DFT results

Formula; Functional; Unit cell volume (8 atoms) [Å³]
zinc-blende gallium(III) nitride; PBE; 94.38